Formula; Space group; Case; Functional; Result
CaPdGa; Pbcm; -; r2SCAN; "absorption of a small sphere in water (400 to 700 nm) 25 μm²/μm³; absorption of a small sphere in water (700 to 1350 nm) 4.8 μm²/μm³"
K3Pm3NpS8; R-3m; recoil-free γ-ray resonance absorption by neptunium-237; r2SCAN+rVV10; isomer shift against NpAl2 (Np) -4 mm/s
Cs2HfF6; P-3m1; -; r2SCAN; "lowest optical phonon at the zone centre (negative if imaginary) 56.48 cm⁻¹; mean electronic relative permittivity 2.234; long-wavelength refractive index (mean over directions) 1.494; birefringence (extraordinary less ordinary index) -0.024"
RbCuIrBr6; C2; -; r2SCAN+rVV10; "energy above hull 66 meV/atom; cohesive energy 3.08 eV/atom; density 4.82 g/cm³; formation energy with spin-orbit coupling -0.701 eV/atom"
TaCr2B6; P6/mmm; -; r2SCAN; resistivity times mean free path along worst axis 25.4 ×10⁻¹⁶ Ω m²
Co3Ir; I4/mmm; -; r2SCAN; "plasma frequency 6.33 eV; rms Fermi velocity 5.10 ×10⁵ m/s; resistivity times mean free path 7.17 ×10⁻¹⁶ Ω m²; lowest plasma frequency 6.03 eV; highest plasma frequency 6.48 eV; resistivity times mean free path along best axis 6.85 ×10⁻¹⁶ Ω m²"
Lu3Co2Ge7; Cmmm; -; r2SCAN; volume 17.4 Å³ per atom
C10H7BrN2O2; P-1; -; r2SCAN+rVV10; mean electron effective mass 5.00 electron masses
BaYCuTeSe2; Cmcm; -; r2SCAN+rVV10; "hole mass (along a) 0.24 m_e; hole mass (along c) 0.86 m_e; hole mass (along b) 2.5 m_e"
Cr4AlTe8; F-43m; neutral Te monovacancy (3-fold site), 26-atom cell; r2SCAN; "density of states within about 0.4 eV of the Fermi level 0.264 states/eV per atom; spin polarisation near the Fermi level 60.83 %; net spin moment of the cell 24.03 μB; largest spin moment on one atom 3.494 μB"
TlAg2TcBr8; P-1; -; r2SCAN+rVV10; volume 28.3 Å³ per atom
wolframite-type MnMoO4; P2/c; -; HSE06; sizes of the largest moments within atomic spheres (Mn) 4.14 μB
AgCu2InF8; I-4; -; r2SCAN; formation energy -1.97 eV per atom
Cu2Co3O4; I-42m; -; r2SCAN+U; net magnetic moment 0.00 μB per atom
CsS3; P-1; -; HSE06; "computed least direct gap 2.72 eV; computed band gap with spin-orbit coupling 2.51 eV"
Ca3LaTi4O12; Pm; -; r2SCAN+U; bulk modulus 188 GPa